Computed values

r²SCAN+rVV10 gives BaSr15O16 (Im-3m, No. 229) a ΔE_f of -3.02 eV per atom.

DFT (PBEsol) predicts that Ag5AuCu2 (I4/mmm) (remark: doubtful) has a ρ_ab (phonon-limited, 300 K) of 2.882 uOhm cm and a λ of 0.161.

HSE06 hybrid DFT predicts that Mg in place of Ga at the interface of Al(001) on GaAs(001), ending in As (1.56×10¹⁴ per cm²) (remark: the reference site may not be converged; an idealized interface; the same calculation in r2SCAN failed its lab check on Si and Ge) has an energy of segregation to the interface from within GaAs of -0.62 eV.

r²SCAN+rVV10 gives C10H9BrClNO2 (P21) an energy above the convex hull of 259 meV per atom, an energy of cohesion of 4.87 eV per atom and a ρ of 1.94 g/cm3.

r²SCAN with spin–orbit coupling gives C9H7IN2O (P-1) a spin splitting of the valence band of 0.00 meV, an α (VB spin splitting) of 0.00 eV Å, a conduction-band spin splitting of 0.00 meV and a conduction-band spin-splitting coefficient α of 0.00 eV Å.

optB86b-vdW gives BiInTe (P-3m1, No. 164) a ρ of 6.65 g/cm3, an E_hull (compound itself excluded from the hull) of 228 meV per atom and a density of states at the Fermi level of 0.22 per eV per atom.

r²SCAN+rVV10 gives Nb2SiTe4 (P-1, No. 2) an energy above the convex hull of 0.0 meV per atom, an energy of cohesion of 4.62 eV per atom, a ρ of 6.65 g/cm3 and a spin-orbit-corrected formation energy per atom of -0.560 eV per atom.

r²SCAN+rVV10 predicts that PbPtBr6 (C2/c, No. 15) (remark: has imaginary modes; without LO-TO splitting) has a highest phonon wavenumber at q = 0 (without LO–TO splitting) of 237 cm⁻¹.

HSE06 hybrid DFT gives substitutional Cl on the O site neighboring substitutional N on the O site in corundum (Al2O3) a charge-state transition level (+2/+1) referenced to the VBM of 1.11 eV, a charge-state transition level (+2/+1) under the CBM of 6.99 eV, a charge-state transition level (+1/0) referenced to the VBM of 2.63 eV and a charge-state transition level (+1/0) under the CBM of 5.48 eV.

r2SCAN meta-GGA predicts that Cu2ZnSnSeS3 (P1, No. 1) has an electron DOS effective mass of 0.11 mₑ, an effective density of states for electrons at room temperature of 8.6e+17 cm^-3, a spacing of the two lowest CBs of 1.60 eV, a hole mass of 0.73 mₑ, a m_h* (DOS) of 1.0 mₑ and a N_v at room temperature of 2.5e+19 cm^-3.

HSE06+D3 predicts that Cs2Pt (P-3m1) has a ΔE_f of 0.10 eV per atom.

r2SCAN meta-GGA predicts that Sr2MgBN3 (P4/mmm, No. 123) has a computed minimum direct band gap of 1.247 eV.